DFT results

According to HSE06, the (20-1) surface of Y2O2(SO4) in C2/c (ending in 2 O over O, from the bulk band edges) has a surface electron affinity of 0.86 eV.
At the r²SCAN+U level, the (101) surface of MnV2O4 in I41/a (ending in half a plane of V over Mn, from the bulk band edges) shows a surface electron affinity of 2.13 eV.
At the HISS+SOC level, an ultrathin sheet of lutetium oxybromide (parallel-stacked bilayer, Br on top of Br) shows an electron affinity of 2.82 eV.
According to r2SCAN, an ultrathin sheet of MgB2F8 in C2/m (thickness of 2 layers) has a surface electron affinity of 1.88 eV.
At the HSE06 level, a (010)-oriented LuMoO4 surface in C2/c (terminated by 2 O, with Lu beneath, from the bulk band edges) shows a surface electron affinity of 4.65 eV.
At the r2SCAN level, a (001)-oriented BeCdSn2P4 surface in I-4 (terminated by half a plane of P, with CdSn beneath, from the bulk band edges) shows a surface electron affinity of 4.21 eV.
At the r²SCAN+rVV10 level, a (010)-oriented CsSmMnSe3 surface in Cmcm (Cs-terminated, with 2 Se beneath, from the bulk band edges) (remark: 4f levels left out) shows a surface electron affinity of 1.13 eV.
According to HSE06, the (10-1) surface of Sb3AsTe6 in P21/m (ending in Te over Sb, Te and Sb, from the bulk band edges) has a surface electron affinity of 4.36 eV.
At the HSE06 level, the (12-1) surface of BaMgMnF7 in P21/c (ending in 4 F over F, from the bulk band edges) shows a surface electron affinity of 4.78 eV.
At the r²SCAN+D3(BJ)-ATM level, a (11-20)-oriented YScCS surface in R3m (7.1 Å thick film) shows a surface electron affinity of 2.57 eV.
At the r2SCAN level, a (10-1)-oriented YAgSn2S4 surface in P2/m (terminated by half a plane of AgSn, with S beneath, from the bulk band edges) shows a surface electron affinity of 3.95 eV.
According to HSE06, a (001)-oriented Mg2NiTa2O8 surface in C2/c (O-terminated, with 2 O beneath, from the bulk band edges) has a surface electron affinity of 2.95 eV.
At the HSE06 level, a (001)-oriented marcasite lithium superoxide surface in Pnnm (LiO2-terminated, with LiO2 beneath, from the bulk band edges) shows a surface electron affinity of 3.71 eV.
According to r²SCAN+rVV10, the (001) surface of Cu2InGaTe4 in I-42m (ending in half a plane of Cu over 2 Te, from the bulk band edges) has a surface electron affinity of 4.28 eV.
At the HSE06 level, the (20-1) surface of BiTeSe in C2/m (ending in Se over Te, from the bulk band edges) shows a surface electron affinity of 4.53 eV.
According to r²SCAN+rVV10, a (100)-oriented MnSn4Te5 surface in I4 (SnTe-terminated, with MnTe beneath, from the bulk band edges) has a surface electron affinity of 4.03 eV.
According to r²SCAN+U, a (130)-oriented Fe4O5 surface in Cmcm (terminated by half a plane of FeO, with FeO, O, Fe, O, FeO and FeO beneath, from the bulk band edges) has a surface electron affinity of 3.46 eV.
According to optPBE-vdW, a (010)-oriented InGa3PAs3 surface in P1 (4.0 Å thick film) has a surface electron affinity of 3.75 eV.
At the r2SCAN level, a (110)-oriented CuMnCrO4 surface in Imma (MnCrO2-terminated, with 2 O beneath, from the bulk band edges) shows a surface electron affinity of 4.62 eV.
At the r²SCAN+D3(BJ) level, a sheet of CaFAt in P4/nmm (2 layers) shows a surface electron affinity of 2.16 eV.
At the PBEsol level, a (10-11)-oriented Ca2PbBr6 surface in P-31m (9.0 Å thick film) shows a surface electron affinity of 3.31 eV.
At the HSE06 level, a (1-10)-oriented Nd2(C2O4)3·6H2O surface in P-1 (H-terminated, with half a plane of O2H2, H, H, half a plane of O, H, half a plane of O, NdOH (out of NdO2H2), O and CO2 beneath, from the bulk band edges) (remark: 4f levels left out) shows a surface electron affinity of 1.90 eV.
At the r2SCAN level, a (310)-oriented zinc cyanamide surface in I-42d (Zn-terminated, with N beneath, from the bulk band edges) shows a surface electron affinity of 2.41 eV.
At the HSE06 level, a (100)-oriented Ba2MgSeO6 surface in Fm-3m (MgSeO4-terminated, with O beneath, from the bulk band edges) shows a surface electron affinity of 4.79 eV.
At the HSE06 level, the (2-1-13) surface of BiMg2MnO6 in R3 (ending in Bi over 2 O, from the bulk band edges) shows a surface electron affinity of 3.86 eV.
According to PBEsol, a (001)-oriented Bi2SSe2 surface in Pnma (5.8 Å thick film) has a surface electron affinity of 4.42 eV.
At the r²SCAN+rVV10 level, a (101)-oriented BaCdSbF surface in P4/nmm (Ba-terminated, with CdF beneath, from the bulk band edges) shows a surface electron affinity of 2.18 eV.
According to HSE06, a (31-1)-oriented InVF4 surface in C2/c (F-terminated, with F and F beneath, from the bulk band edges) has a surface electron affinity of 3.29 eV.
At the r2SCAN level, a (0001)-oriented GeSiO4 surface in P3_121 (O-terminated, with Ge beneath, from the bulk band edges) shows a surface electron affinity of 5.12 eV.
According to r2SCAN, a (01-12)-oriented barium magnesium tantalate surface in P-3m1 (terminated by half a plane of O, with BaTaO beneath, from the bulk band edges) has a surface electron affinity of 1.87 eV.
At the r2SCAN level, a (100)-oriented half-Heusler YNiSb surface (terminated by half a plane of Ni, with YSb beneath, from the bulk band edges) shows a surface electron affinity of 3.30 eV.
At the HSE06 level, a (10-1)-oriented Ga2V2O7 surface in C2/c (terminated by 2 O, with V (out of GaV), Ga (out of GaV) and O beneath, from the bulk band edges) shows a surface electron affinity of 4.88 eV.